First-principles data

1. Ta₃VIr₂Co₄ (Amm2): SCAN+rVV10 (remark: doubtful: it includes the strain energy of another functional's geometry) energy of mixing from Ta2IrCo2 and V2IrCo2 in the P4/mbm structure 16.33 meV/atom